Simulation summary

Calculations on Mo in an hcp Co matrix (T = 450 K) with DFT (r2SCAN) yield a ΔG<sub>seg</sub> (bulk → GB) of -0.150 eV, a minimum segregation energy of -0.222 eV and a lattice volume expansion per solute atom of 4.453 Å3.